{"compound": "SrAs", "space_group": "P-62m, no. 189", "system": "substitutional Se impurity at the As site (SeAs), Wyckoff site 4h, x = 1/3, y = 2/3, z = 0.21, optimal growth conditions for forming this defect", "method": "r²SCAN+rVV10 with HSE06 band edges", "remark": "further charges may be stable", "defect formation energy E^f for a mid-gap Fermi level [eV]": 0.81}
{"compound": "CaCd3Br8", "space_group": "R-3m, no. 166", "method": "r²SCAN+rVV10", "monolayer thickness between outermost atomic centers [angstrom]": 3.17, "strain ε of the layer when freed from the bulk [%]": 0.0, "interlayer distance in the bulk crystal [angstrom]": 6.31, "closest interlayer contact distance [angstrom]": 3.87}